Computed values

crystal; symmetry; case; functional; remark; result; measured
Co5Ta4; I4/mmm; (100) surface plane, slab thickness = 16.0 Å; DFT-r2SCAN; doubtful: it includes the strain energy of another functional's geometry; surface energy 3.2 J/m2; -
Sc4SnSiC2; P-6m2; -; DFT-r2SCAN; -; "unscreened plasma energy of free electrons 4.79 eV; least unscreened plasma energy over polarisations 0.50 eV; lowest plasmon 14.19 eV; interband onset 0.55 eV; plasmonic quality −ε1/ε2 at 633 nm 0.06; sunlight absorbed by an opaque piece 47 %"; -
C12H22BN; P2_1; -; r2SCAN+rVV10; -; "bulk over shear modulus 1.77; longitudinal sound speed 4.09 km/s; transverse sound speed 2.32 km/s; mean sound speed 2.58 km/s; Debye temperature 397 K; minimum lattice thermal conductivity 1.3 W/(m K)"; -
Pd3Ca2As; R-3m; -; DFT-r2SCAN; -; "reflectance (450 nm) 54 %; reflectance (550 nm) 56 %; reflectance (633 nm) 54 %; reflectance (650 nm) 55 %"; -
InAl11Sb12; Cm; -; DFT-PBEsol; -; energy of formation 0.0 eV/atom; -
SnPO4; P2_1/c; -; DFT-r2SCAN; -; "electron self-trapping energy 1.33 eV; depth of the self-trapped electron's level 3.15 eV; depth of the level of an electron self-trapped on Sn 3.15 eV"; -
NaCl-type TbS; -; evaluated at temperature T = 600 K; DFT-r2SCAN; -; "frequency below which heat is carried (50%) 49 cm-1; frequency below which heat is carried (90%) 76 cm-1"; -
Pt2Ca3Ge2; Pbcm; -; DFT-r2SCAN; -; resistivity times mean free path along worst axis 92.5 ×10⁻¹⁶ Ω m²; -
Co3Ni; Pmmm; -; DFT-r2SCAN; -; "density 9.128 g/cm³; mean distance to the nearest neighbour 2.468 Å; lattice constant a 2.469 Å; lattice constant b 3.501 Å; lattice constant c 4.956 Å; mean distance from the Co site to its 12 nearest neighbours 2.474 Å"; -
SrRb6Br8; R-3; -; r2SCAN+rVV10; -; "mean Bader basin volume (Rb) 28.4 Å³; mean Bader basin volume (Sr) 19.1 Å³; mean Bader basin volume (Br) 44.0 Å³"; -
In7Br9; Pa-3; -; DFT-HSE06; -; "calculated least direct gap 2.03 eV; calculated band gap with spin-orbit coupling 2.01 eV"; -
ZnRh2Ta; I4/mmm; -; DFT-r2SCAN; -; "field gradient Vzz (Zn) -0.58 ×10²¹ V/m²; field gradient's asymmetry (Zn) 0.00; quadrupole coupling size (Zn) 1.72 MHz; highest NQR line (Zn) 0.515 MHz"; -
SnAg5; R32; Pb at the Ag position (next to 10 Ag and 2 Sn), sublattice concentration 1/20; DFT-HSE06; -; substitution energy 0.4 eV; -
double perovskite CrCa2SbO6; -; evaluated at temperature T = 300 K; r2SCAN+U; -; "median free path (heat carriers) 47 nm; median speed (heat carriers) 3.9 km/s; median lifetime (heat carriers) 11 ps"; -
SbP5O14; Pnma; -; DFT-r2SCAN; -; "electrons per atom (filled shells, O 2p) 4.9; band centre from the valence band top (filled shells, O 2p) -3.36 eV"; -
SnGa4Te7; Pc; -; r2SCAN+rVV10; -; "energy above hull 14 meV/atom; cohesive energy 3.12 eV/atom; density 5.35 g/cm³; formation energy with spin-orbit coupling -0.348 eV/atom"; -
La2MgNiO6; R-3; La vacancy, in the growth that favours it most; r2SCAN with HSE06 band edges; further charges may be stable; formation energy with Fermi level in mid gap 4.95 eV; -
AlMoB MAB phase; Cmcm; -; DFT-r2SCAN; -; "interband ε2 (3 eV) 20; interband ε2 (5 eV) 18"; -
IrLa2Si2; C2/m; -; DFT-r2SCAN; -; states at the Fermi level 0.75 per eV per atom; -
CdI2-type VCl2; -; -; DFT-PBEsol; -; energy of formation -1.2 eV/atom; formation enthalpy = -452 kJ/mol, or -1.56 eV/atom (298 K)
interface between Ba0.7Mg0.3O and 4H-SiC; -; -; r2SCAN with hybrid band edges; a learned potential made the glass; hole barrier 0.894 eV; -
ZnLaPO; P4/nmm; S at the P position, Δμ at the growth limit of lowest defect ΔHf; r2SCAN with HSE06 band edges; -; formation energy with Fermi level in mid gap 0.34 eV; -
HfZnGa; P63/mmc; -; DFT-r2SCAN; -; volume 17 Å³/atom; -
AlScYLaO6; P-1; -; DFT-r2SCAN; -; volume 12 Å³/atom; -
CaAg2Se4; I41/a; at 2 GPa; DFT-PBEsol; -; density of states within about 0.4 eV of the Fermi level 0.319 states/eV per atom; -
VWC2; R-3m; -; DFT-r2SCAN; -; volume 10 Å³/atom; -
Ga4Zn3IrCa2; P-4m2; -; DFT-r2SCAN; -; "electrons per atom (filled shells, Ga 4p) 2.9; band centre from the Fermi level (filled shells, Ga 4p) -3.01 eV"; -
AgVTi2; P4/mmm; -; DFT-r2SCAN; -; "field gradient Vzz (Ti) 0.61 ×10²¹ V/m²; field gradient's asymmetry (Ti) 0.00; quadrupole coupling size (Ti) 3.66 MHz; highest NQR line (Ti) 0.784 MHz; field gradient Vzz (V) 5.45 ×10²¹ V/m²; field gradient's asymmetry (V) 0.00"; -
C10H6CrO5; P-1; -; r2SCAN+rVV10 shifted to the HSE06 gap; -; "refractive index at 589 nm (at 49° from c) 1.92; refractive index at 589 nm (at 34° from a) 1.96; refractive index at 589 nm (at 40° from b) 2.09"; -
Co3Ru3Ni2Cu6; Amm2; -; DFT-r2SCAN; doubtful: it relaxed to a cell whose proportions differ from the given one's by over 8%; net moment 0.8 μB/atom; -
Tc3Cu2Sr3O10; P1; -; r2SCAN+U; -; "largest atomic moment 1.53 μB; magnetisation 0.00 T; lead of parallel spins over the best other order -337 meV per magnetic atom"; -
HfGe2O6; C2/c; Al at the Hf position; r2SCAN with HSE06 band edges; -; "zero phonon line (electron capture at charge 0) 4.42 eV; relaxation energy (electron capture at charge 0) 1.41 eV; mean phonon energy (electron capture at charge 0) 63 meV; lower bound on the Huang Rhys factor (electron capture at charge 0) 22.3; classical barrier to nonradiative capture (electron capture at charge 0) 1.60 eV; emission peak if radiative (electron capture at charge 0) 3.01 eV"; -